When SmCdGa intermetallic (P-62m) is calculated with DFT-r2SCAN, the (ρλ)_max (worst transport axis) is 160 ×10⁻¹⁶ Ω m².
We ran r2SCAN+rVV10 on SrMgSe2 (R-3m) (at 300 K) and found that its intragranular κ_lat along the a axis (grain size 100 nm) is 2.7 W/(m·K), its b-axis lattice thermal conductivity of a single 100 nm grain is 2.7 W/(m·K) and its κ_L along c in a single 100 nm grain is 3.7 W/(m·K).
Experimentally, WO3 (P21/c) has a smallest direct gap of 3.5 eV (direct optical gap, photoelectrochemical). When monoclinic WO3 (P21/c) is calculated with DFT-HSE06 (remark: doubtful), the theoretical lowest direct bandgap is 2.879 eV.
We ran DFT-r2SCAN on La12Ni6Ge (Im-3) and found that its magnitude of the Ni quadrupole coupling constant is 27.2 MHz, its highest nuclear quadrupole resonance frequency of nickel is 14.0 MHz and its EFG tensor eigenvalue V_zz for Ge is 0.00 ×10²¹ V/m².
When Sn on In's site in InGa2Sb3 (Cc) (in the growth that favours it most) is calculated with r2SCAN+rVV10 with HSE06 band edges, the ΔE_f(q = +1) with the Fermi energy at the VBM is -0.07 eV and the ΔE_f(q = 0) with the Fermi energy at the VBM is 0.57 eV.
When AgGaO₇P₂ (P2₁/c) is calculated with DFT-r2SCAN, the convex hull distance ΔE_hull is 0.0 meV atom⁻¹, the energy of cohesion is 4.99 eV per atom and the calculated density is 4.41 g/cm³.
We ran DFT-r2SCAN on Mg₂S₂SeZn (Cmc2₁) (T = 300 K) and found that its cutoff frequency for 50% of the phonon heat transport is 45 cm-1 and its cutoff frequency for 90% of the phonon heat transport is 139 cm-1.
We ran DFT-r2SCAN on NPRu (Cm) and found that its near-Fermi-level density of states (DOS, window half-width ≈ 0.4 eV) is 0.247 states/eV per atom and its configurational energy (Pmn21 ordering taken as zero) is 57.99 meV atom⁻¹.